DFT results

| Compound | Symmetry | System | Theory | Result |
|---|---|---|---|---|
| Pt3In7 | Im-3m | neutral Pt vacancy defect, Pt-rich conditions | r2SCAN | defect formation energy 2.2 eV |
| Nb2Cr3B4 | P2_1/c | - | r2SCAN | colour parameter L* 76; a* 1; b* coordinate in CIELAB colour space 2; CIELAB chroma 2 |
| MgCdO2 | R3m | - | HSE06 | ε_∞ 3.55; index of refraction 1.89; double refraction 0.013; R (below E_g) 0.094; electronic polarisability 6.13 Å³ per formula unit |
| YPdTeO6 | P-31c | - | r2SCAN and HSE06 | largest ω_LO among the polar modes 709 cm^-1 |
| Li3Ba2NbN4(001) slab | C2/c | terminated by Li over BaN, from the bulk band edges | r2SCAN | VBM depth below vacuum 3.1 eV |
| HoRh | Pm-3m | - | r2SCAN | volume-specific absorption cross-section σ_abs/V of a small sphere in H₂O (400–700 nm) 24 μm²/μm³; volume-specific absorption cross-section σ_abs/V of a small sphere in H₂O (700–1350 nm) 5.8 μm²/μm³ |
| monoclinic BaTi2O5(10-1)/orthorhombic BaTiO3(010) | - | - | r2SCAN+rVV10 with HSE06 band edges | valence-band offset (BaTi2O5 minus BaTiO3) 0.212 eV; conduction-band offset (BaTi2O5 minus BaTiO3) 0.267 eV |
| Y2ScCu | P4mm | - | r2SCAN | magnitude of C_Q(Cu) 1.22 MHz; highest nuclear quadrupole resonance frequency of copper 0.612 MHz |
| Ba4Zr3TiO12 | P4/mmm | - | r2SCAN | bulk modulus B 166 GPa |
| Sr0.625Ca0.375V4O9 | P4/n | chemically disordered alloy | r2SCAN+U | ΔH_mix 1.9 meV atom⁻¹; alloy interaction parameter 0.112 eV per shared site; spin magnetisation per atom 0.00 μB per atom; density 3.85 g/cm3; deviation from Vegard's law, (V − V_Vegard)/V_Vegard -0.5 % |
| AuGa | Pnma | - | r2SCAN | single-crystal elastic constant C11 124 GPa; single-crystal elastic constant C12 93.2 GPa; single-crystal elastic constant C13 89.0 GPa; single-crystal elastic constant C22 102 GPa; single-crystal elastic constant C23 92.0 GPa; single-crystal elastic constant C33 147 GPa |
| IrCu3Zn | P2_1/m | - | r2SCAN | intensity reflection coefficient at 450 nm 57 %; intensity reflection coefficient at 550 nm 58 %; intensity reflection coefficient at 633 nm 59 %; intensity reflection coefficient at 650 nm 59 % |
| CaCoC | P4_2/mmc | - | r2SCAN | density 3.77 g/cm3; decomposition energy ΔE_d (compound minus competing phases) 232 meV atom⁻¹; crystal binding energy relative to isolated atoms 4.73 eV atom⁻¹; DOS at the Fermi level 0.03 per eV per atom |
| LaPd3Se4 | Pm-3n | - | r2SCAN | volume-specific absorption cross-section σ_abs/V of a small sphere in H₂O (400–700 nm) 18 μm²/μm³; volume-specific absorption cross-section σ_abs/V of a small sphere in H₂O (700–1350 nm) 5.1 μm²/μm³ |
| Mg2AgBi | P4/mmm | - | r2SCAN | calculated E_g (with SOC) 0.00 eV |
| Na5OsO6 | C2/m | - | HSE06 | max. abs. magnetic moment per Os atom (within atomic spheres) 0.42 μB |